Calculated properties

PBEsol+DMFT predicts that CuNiIr (space group I4mm) has a Sommerfeld coefficient of 11.622 mJ/(mol K²).
r²SCAN+rVV10 predicts that Sn2SrTe4 (space group Cmcm) has an E above hull of 75 meV per atom, an E_coh per atom of 3.37 eV atom⁻¹, an electronic DOS g(E_F) of 0.05 per eV per atom, a bare electronic specific heat coefficient γ of 0.91 mJ/(mol K²), a ρ of 5.93 g/cm^3 and a spin-orbit-corrected formation energy per atom of -0.668 eV atom⁻¹.
r2SCAN meta-GGA gives Sc5As4Te (space group Immm) an isochoric heat capacity C_V at T = 50 K of 58 J/(mol K), an isochoric heat capacity C_V at T = 100 K of 151 J/(mol K), an isochoric heat capacity C_V at T = 200 K of 217 J/(mol K), an isochoric heat capacity C_V at T = 298 K of 234 J/(mol K), an isochoric heat capacity C_V at T = 600 K of 245 J/(mol K) and an isochoric heat capacity C_V at T = 1000 K of 248 J/(mol K).
r2SCAN meta-GGA predicts that SnAl4Cu15 (space group P4/mmm) has an E above hull of 31 meV per atom, an E_coh per atom of 3.93 eV atom⁻¹, an electronic DOS g(E_F) of 0.26 per eV per atom, a bare electronic specific heat coefficient γ of 12.2 mJ/(mol K²), a ρ of 7.86 g/cm^3 and a spin-orbit-corrected formation energy per atom of -0.132 eV atom⁻¹.
r2SCAN meta-GGA predicts that Ga3RhSc (space group Pm-3m) has an E above hull of 18 meV per atom, an E_coh per atom of 4.33 eV atom⁻¹, an electronic DOS g(E_F) of 0.40 per eV per atom, a bare electronic specific heat coefficient γ of 4.75 mJ/(mol K²) and a ρ of 7.39 g/cm^3.
r²SCAN+U gives NaCaMn2(HPO4)2(PO4) (space group C2/c) a S_vib at 50 K of 21 J/(mol K), a S_vib at 100 K of 86 J/(mol K), a S_vib at 200 K of 227 J/(mol K), a S_vib at 298 K of 346 J/(mol K), a S_vib at 600 K of 617 J/(mol K) and a S_vib at 1000 K of 853 J/(mol K).
r2SCAN meta-GGA predicts that HfSc3C2Se2 (space group P3m1) has an E above hull of 58 meV per atom, an E_coh per atom of 6.22 eV atom⁻¹, an electronic DOS g(E_F) of 0.29 per eV per atom, a bare electronic specific heat coefficient γ of 5.60 mJ/(mol K²), a ρ of 6.34 g/cm^3 and a spin-orbit-corrected formation energy per atom of -1.373 eV atom⁻¹.
r²SCAN+rVV10, harmonic, at constant volume predicts that SF7B (space group R3) has a C_V(298 K) from r2SCAN harmonic phonons of 156.6 J/(mol K).
r²SCAN+rVV10, harmonic, at constant volume predicts that InAgSeS (space group I212121) has a C_V(298 K) from r2SCAN harmonic phonons of 94.0 J/(mol K).
r2SCAN meta-GGA gives Pt6ScY (space group P4/mmm) an E above hull of 6 meV per atom, an E_coh per atom of 6.36 eV atom⁻¹, an electronic DOS g(E_F) of 0.73 per eV per atom, a bare electronic specific heat coefficient γ of 13.84 mJ/(mol K²), a ρ of 16.44 g/cm^3 and a spin-orbit-corrected formation energy per atom of -1.041 eV atom⁻¹.
r²SCAN+rVV10 gives claudetite II (As2O3) (space group P21/c) an isochoric heat capacity C_V at T = 50 K of 24.5 J/(mol K), an isochoric heat capacity C_V at T = 100 K of 45.5 J/(mol K), an isochoric heat capacity C_V at T = 200 K of 76.0 J/(mol K), an isochoric heat capacity C_V at T = 298 K of 94.5 J/(mol K), an isochoric heat capacity C_V at T = 600 K of 115.0 J/(mol K) and an isochoric heat capacity C_V at T = 1000 K of 121.0 J/(mol K). Experimentally, it has a heat capacity of 22.86 cal/(mol K) (monoclinic, stable, 298 K).
PBEsol+DMFT gives Co3FeB4 (space group Pm) a Sommerfeld coefficient of 30.856 mJ/(mol K²).
r2SCAN meta-GGA predicts that AuYO3 (space group P21/m) has an isochoric heat capacity C_V at T = 50 K of 17.0 J/(mol K), an isochoric heat capacity C_V at T = 100 K of 42.0 J/(mol K), an isochoric heat capacity C_V at T = 200 K of 78.0 J/(mol K), an isochoric heat capacity C_V at T = 298 K of 97.5 J/(mol K), an isochoric heat capacity C_V at T = 600 K of 116.5 J/(mol K) and an isochoric heat capacity C_V at T = 1000 K of 121.5 J/(mol K).
r2SCAN meta-GGA predicts that Cr5W4V (space group P4/mmm) has an E above hull of 147 meV per atom, an E_coh per atom of 5.29 eV atom⁻¹, an electronic DOS g(E_F) of 0.34 per eV per atom, a bare electronic specific heat coefficient γ of 8.0 mJ/(mol K²), a ρ of 12.88 g/cm^3 and a spin-orbit-corrected formation energy per atom of 0.112 eV atom⁻¹.
r²SCAN+rVV10 gives ordered Zr0.5Ti0.5S2 (space group C2/m) an isochoric heat capacity C_V at T = 50 K of 14.1 J/(mol K), an isochoric heat capacity C_V at T = 100 K of 35.7 J/(mol K), an isochoric heat capacity C_V at T = 200 K of 59.4 J/(mol K), an isochoric heat capacity C_V at T = 298 K of 67.2 J/(mol K), an isochoric heat capacity C_V at T = 600 K of 72.9 J/(mol K) and an isochoric heat capacity C_V at T = 1000 K of 74.1 J/(mol K).
r2SCAN meta-GGA predicts that Hf3ZrSb2As2 (space group P3m1) has an E above hull of 0.0 meV per atom, an E_coh per atom of 5.43 eV atom⁻¹, an electronic DOS g(E_F) of 0.25 per eV per atom, a bare electronic specific heat coefficient γ of 4.72 mJ/(mol K²), a ρ of 9.69 g/cm^3 and a spin-orbit-corrected formation energy per atom of -0.978 eV atom⁻¹.
r2SCAN meta-GGA predicts that InAu4Mg2La (space group R-3m) has an E above hull of 88 meV per atom, an E_coh per atom of 3.54 eV atom⁻¹, an electronic DOS g(E_F) of 0.44 per eV per atom, a bare electronic specific heat coefficient γ of 8.24 mJ/(mol K²), a ρ of 10.58 g/cm^3 and a spin-orbit-corrected formation energy per atom of -0.620 eV atom⁻¹.
r2SCAN meta-GGA gives CaPdPtAl5 (space group Imm2) an E above hull of 60 meV per atom, an E_coh per atom of 4.48 eV atom⁻¹, an electronic DOS g(E_F) of 0.28 per eV per atom, a bare electronic specific heat coefficient γ of 5.36 mJ/(mol K²), a ρ of 5.43 g/cm^3 and a spin-orbit-corrected formation energy per atom of -0.752 eV atom⁻¹.
r2SCAN meta-GGA gives Pt2PdSrGe2 (space group P-3m1) an E above hull of 11 meV per atom, an E_coh per atom of 4.94 eV atom⁻¹, an electronic DOS g(E_F) of 0.40 per eV per atom, a bare electronic specific heat coefficient γ of 5.64 mJ/(mol K²), a ρ of 10.45 g/cm^3 and a spin-orbit-corrected formation energy per atom of -0.753 eV atom⁻¹.
PBEsol+DMFT gives W4TiC5 (space group Amm2) a Sommerfeld coefficient of 15.72 mJ/(mol K²).
PBEsol+DMFT predicts that CuCo3 (space group Pmmn) has a Sommerfeld coefficient of 122.72 mJ/(mol K²).
PBEsol+DMFT gives PtNi (space group P4/mmm) (on the lattice of RuPt) a Sommerfeld coefficient of 20.76 mJ/(mol K²). When unstrained Pt0.5Ni0.5 (alloy, disordered fcc, Fm-3m) is measured, the Sommerfeld coefficient is 12.81 mJ/(mol K²) (polycrystal, disordered, low-temperature specific heat).
r²SCAN+rVV10 predicts that ScOCl (space group Pmmn) has a S_vib at 50 K of 6.0 J/(mol K), a S_vib at 100 K of 18.9 J/(mol K), a S_vib at 200 K of 46.2 J/(mol K), a S_vib at 298 K of 68.7 J/(mol K), a S_vib at 600 K of 115.5 J/(mol K) and a S_vib at 1000 K of 152.4 J/(mol K).
r2SCAN meta-GGA predicts that L10-ordered AuFe has an E above hull of 111 meV per atom, an E_coh per atom of 3.93 eV atom⁻¹, an electronic DOS g(E_F) of 0.53 per eV per atom, a bare electronic specific heat coefficient γ of 2.48 mJ/(mol K²), a ρ of 13.93 g/cm^3 and a spin-orbit-corrected formation energy per atom of 0.083 eV atom⁻¹.